Simulation summary

HSE06+D3 gives alpha-Hg3S2Cl2 a unit cell volume of 703.9 Å³ and a number of atoms in the cell of 28.
r2SCAN gives orthorhombic Ag2SrGeSe4 [#23] a unit cell volume of 412.2 Å³ and a number of atoms in the cell of 16.
r2SCAN gives orthorhombic In2Au4Ca [#69] a unit cell volume of 585.2 Å³ and a number of atoms in the cell of 28.
PBE predicts that hexagonal Co12Nd2P7 [#174] has a unit cell volume (Z = 1) of 258.9 Å³ and a volume per atom of 12.33 Å³.